{"compound": "PdSn4O10", "space_group": "Pmn21, No. 31", "method": "r²SCAN", "volume of the conventional unit cell [Å³]": 352.8, "number of formula units Z": 2}
{"compound": "PdIn4", "space_group": "P4/nbm", "method": "GGA-PBEsol", "volume of the conventional unit cell [Å³]": 228.6, "number of formula units Z": 2, "volume per atom [Å³]": 22.86}